Computed values

## cubic BaO(100)/orthorhombic Sr2Ge(001) junction
r2SCAN+rVV10 results
work of separation (WoS): 0.621 J/m2
shortest interatomic distance across the interface: 2.50 Å
interface dipole potential step ΔV: -1.48 eV

## trigonal Sb2Te(0001)/rhombohedral RbLaS2(0001) junction
r2SCAN+rVV10 results
remark: this method failed a lab check: work of separation
work of separation (WoS): 0.22 J/m2

## cubic MgSe(100)/cubic InP(110) junction, coincidence cell 2
r2SCAN+rVV10 results
work of separation (WoS): 0.357 J/m2
shortest interatomic distance across the interface: 2.64 Å
interface dipole potential step ΔV: -0.810 eV

## TiO2(101) (P42/mnm)/hexagonal SrAgP(10-12) junction
r2SCAN+rVV10 results
work of separation (WoS): 1.20 J/m2
shortest interatomic distance across the interface: 2.31 Å
interface dipole potential step ΔV: 1.16 eV

## Pd(001) on VB(101) (CrB structure)
r2SCAN+rVV10 results
interfacial cleavage energy: 4.29 J/m2
adhesion energy Wad (capped at twice the metal's surface energy): 4.20 J/m2
contact angle: 0 degrees
metal–substrate distance: 1.55 Å

## cubic GaP(110)/orthorhombic ScAlN2(110) [wurtzite (10-10)] junction
r2SCAN+rVV10 results
work of separation (WoS): 1.17 J/m2
shortest interatomic distance across the interface: 1.74 Å
interface dipole potential step ΔV: 2.10 eV

## cubic HoTe(100)/cubic ErAs(100) junction
r2SCAN+rVV10 results
work of separation (WoS): 0.62 J/m2
shortest interatomic distance across the interface: 2.82 Å
work function difference (HoTe minus ErAs): -0.74 eV

## cubic GaAs(110)/orthorhombic Na2S5(110) junction
r2SCAN+rVV10 results
work of separation (WoS): 0.46 J/m2
shortest interatomic distance across the interface: 2.22 Å
interface dipole potential step ΔV: 1.12 eV

## orthorhombic MoP2(010)/cubic Cu3Au(100) junction
r2SCAN+rVV10 results
work of separation (WoS): 2.52 J/m2
shortest interatomic distance across the interface: 2.19 Å
work function difference (MoP2 minus Cu3Au): 0.354 eV

## cubic MgCu2(100)/cubic ZrRu(100) junction
r2SCAN+rVV10 results
work of separation (WoS): 3.30 J/m2
shortest interatomic distance across the interface: 2.35 Å
work function difference (MgCu2 minus ZrRu): 0.223 eV

## Immm Rb2PtS2(001) on Pnna GeAsSe(001)
r2SCAN+rVV10 results
work of separation (WoS): 0.38 J/m2
shortest interatomic distance across the interface: 3.48 Å
interface dipole potential step ΔV: -2.34 eV

## orthorhombic CuSe2(101)/cubic KCl(100) junction
r2SCAN+rVV10 results
remark: this method failed a lab check: work of separation
work of separation (WoS): 0.26 J/m2

## tetragonal TiAlN2(001) [rock salt (100)]/cubic NdMg2(100) junction
r2SCAN+rVV10 results
work of separation (WoS): 1.57 J/m2
shortest interatomic distance across the interface: 2.59 Å
work function difference (TiAlN2 minus NdMg2): -1.51 eV

## P63/mmc InSe(0001) on C2/c LaNbO4(22-1)
r2SCAN+rVV10 results
work of separation (WoS): 0.38 J/m2
shortest interatomic distance across the interface: 2.80 Å
interface dipole potential step ΔV: -0.03 eV

## hexagonal VB2(10-12)/cubic Ti3InN(100) junction
r2SCAN+rVV10 results
work of separation (WoS): 4.67 J/m2
shortest interatomic distance across the interface: 1.99 Å
work function difference (VB2 minus Ti3InN): 0.185 eV

## hexagonal Ta2GaC(0001)/hexagonal RhTe(10-10) junction
r2SCAN+rVV10 results
work of separation (WoS): 3.65 J/m2
shortest interatomic distance across the interface: 2.57 Å
work function difference (Ta2GaC minus RhTe): 0.217 eV